monoclinic Co1 Ir3 Ni1 Pt1 (space group Pc, #7), 2 + 2 superlattice; HSE06; computed band gap 0.00 eV
orthorhombic Be1 Te2 Zn1 (space group Pmn2₁, #31), Zn_{Te}, site 2a at 0 0.86 0.23; DD-RSH-CAM; transition level above valence band (+2/+1) 0.64 eV; transition level below conduction band (+2/+1) 2.24 eV; transition level above valence band (+1/0) 1.29 eV; transition level below conduction band (+1/0) 1.59 eV; transition level above valence band (0/-1) 1.66 eV; transition level below conduction band (0/-1) 1.21 eV
tetragonal SmSF(001) covered by cubic K(100); r²SCAN+rVV10; shortest distance across 3.19 Å; interface dipole -2.33 eV
rhombohedral Cd1 S1 (space group R3m, #160), n-type carriers; HSE06+SOC; Seebeck coefficient at 300 K (doping 1e+18 per cm³) -273 μV/K; Seebeck coefficient at 300 K (doping 1e+19 per cm³) -105 μV/K; Seebeck coefficient at 300 K (doping 1e+20 per cm³) -29 μV/K
tetragonal Ti₃Ge(101) covered by cubic Al(111); r²SCAN+rVV10; work of separation 3.25 J/m²; shortest distance across 2.55 Å; contact potential 0.170 eV
double perovskite La₂ZnPtO₆, small electron polaron; r2SCAN; trapping energy 0.44 eV; level below conduction band 1.38 eV; distortion energy 0.94 eV; hopping barrier 0.25 eV
tetragonal Ba3 S5 Ti1 (space group I4/mcm, #140), F_{S}, site 4c at 0 0 0, in the growth that favours it most; r²SCAN+rVV10 with HSE06 band edges; formation energy with Fermi level in mid gap 0.15 eV
monoclinic B2 Cs4 S5 (space group Cm, #8); r²SCAN+rVV10; formation energy -1.13 eV per atom